{"formula": "rhombohedral Cr2GaN", "sg": "R3m, no. 160", "case": "non-spin-polarized", "xc": "hybrid DFT (HSE06)", "calculated electronic band gap [eV]": 0.00}
{"formula": "Hg2GeSe4(001) [I-4]/PbS(100) [Fm-3m] junction", "xc": "r2SCAN+rVV10", "interface separation energy [J m-2]": 0.41, "shortest film–substrate distance [Å]": 2.71, "interface dipole potential step ΔV [eV]": 0.32}
{"formula": "monoclinic sodium tetrafluoroferrate", "sg": "P21/c, no. 14", "xc": "r2SCAN+U", "remark": "elastically unstable", "stiffness matrix element C11 [GPa]": 57.2, "stiffness matrix element C12 [GPa]": 27.7, "stiffness matrix element C13 [GPa]": 22.4, "stiffness matrix element C22 [GPa]": 89.3, "stiffness matrix element C23 [GPa]": 20.6, "stiffness matrix element C33 [GPa]": 120}
{"formula": "tetragonal Tl2CdSe4", "sg": "I-4, no. 82", "xc": "r2SCAN+rVV10", "Tl 6s orbital occupancy per atom": 1.3, "occupied Tl 6s band center relative to the valence band maximum [eV]": -6.25, "Tl 6p orbital occupancy per atom": 1.5, "Cd 4d orbital occupancy per atom": 10, "occupied Cd 4d band center relative to the valence band maximum [eV]": -7.96, "Se 4p orbital occupancy per atom": 4.6}
{"formula": "orthorhombic ZnInCrSe4", "sg": "Imma, no. 74", "case": "T/K = 600", "xc": "DFT (r2SCAN)", "κph [W/(m K)]": 2.3, "lattice thermal conductivity κ_pure of isotopically pure material [W/(m K)]": 2.3, "phonon thermal conductivity for a grain size of 100 nm [W/(m K)]": 1.5, "phonon thermal diffusivity [mm²/s]": 1.3, "heat capacity at constant volume (Cv) [MJ/(m³ K)]": 1.79, "heat-capacity-weighted anharmonic linewidth (% of frequency)": 3.8}
{"formula": "monoclinic Rb2CuTe2", "sg": "C2/m, no. 12", "xc": "r2SCAN+rVV10", "principal component of the electric field gradient at the copper site [×10²¹ V/m²]": 3.04, "quadrupole asymmetry parameter for copper": 0.15, "Cu quadrupolar coupling magnitude [MHz]": 16.2, "frequency of the uppermost Cu NQR line [MHz]": 8.11}
{"formula": "C10H9Mo2N3O8", "sg": "P-1", "xc": "hybrid DFT (HSE06)", "calculated direct band gap [eV]": 3.62, "calculated E_gap with SO coupling [eV]": 3.51}
{"formula": "Te substituting for Ge or Si at the PtSi(110)/Si0.5Ge0.5(111) interface", "case": "1.25×10¹⁴ atoms/cm²", "xc": "hybrid DFT (HSE06)", "remark": "a nearly equal site gives another shift; the reference site may not be converged; a lone dopant may differ; an idealized interface; the same calculation in r2SCAN failed its lab check", "impurity segregation energy (interface minus bulk Si0.5Ge0.5) [eV]": -2.03, "impurity segregation energy (interface minus bulk PtSi) [eV]": -2.61, "partitioning energy (bulk PtSi minus bulk Si0.5Ge0.5) [eV]": 0.58}
{"formula": "LaMnInS3", "sg": "Pnma", "xc": "DFT (r2SCAN)", "effective mass of electrons along the crystallographic c axis [m_0]": 1.8, "electron effective mass along the b axis [m_0]": 2.1, "electron effective mass along a [m_0]": 10}
{"formula": "orthorhombic IrGeP", "sg": "Pmn21, no. 31", "xc": "DFT (r2SCAN)", "B/G": 1.44, "vl [km/s]": 5.86, "shear-wave speed cs [km/s]": 3.51, "average acoustic velocity [km/s]": 3.89, "Debye characteristic temperature [K]": 460, "glass limit of κ_lat [W/(m K)]": 1.1}
{"formula": "rhombohedral RbPt2S3", "sg": "R-3m, no. 166", "case": "S-site vacancy", "xc": "r2SCAN with HSE06 band edges", "zero-phonon line (ZPL) for electron capture at q = +1 [eV]": 1.60, "lattice relaxation energy for electron capture by the +1 charge state [eV]": 0.35, "average phonon energy for electron capture in charge state +1 [meV]": 20, "lower bound on the Huang–Rhys factor S for electron capture in charge state +1": 17.5, "classical nonradiative multiphonon (NMP) barrier for electron capture in charge state +1 [eV]": 1.12, "luminescence peak if a centre of charge +1 captures an electron radiatively [eV]": 1.25}
{"formula": "monoclinic RbH2PO4·H2O", "sg": "P21/c, no. 14", "xc": "DFT (r2SCAN)", "highest longitudinal-optic (LO) polar mode frequency [cm^-1]": 3704}
{"formula": "rhombohedral tin selenohypodiphosphate", "sg": "R-3, no. 148", "case": "temperature: 600, bands: hse06, carriers: holes, doping: 19", "xc": "strained cells' stresses (r2SCAN+rVV10)", "longitudinal modulus used as AMSET input [GPa]": 32}
{"formula": "rhombohedral SrB2PbS6", "sg": "R-3, no. 148", "xc": "MACE-MPA-0 (machine-learned potential)", "heat of formation [eV/atom]": -0.59}
{"formula": "CdSe(0001) covered by Nb5Sb4", "xc": "r2SCAN with HSE06 band edges", "remark": "this method failed its lab check", "Schottky barrier height for electrons [eV]": -0.19, "Schottky barrier height for holes [eV]": 1.61}
{"formula": "tetragonal Na(O2)2", "sg": "P4/mbm, no. 127", "xc": "DFT (r2SCAN)", "spacing between the uppermost valence band and the next one of like spin [eV]": 0.00}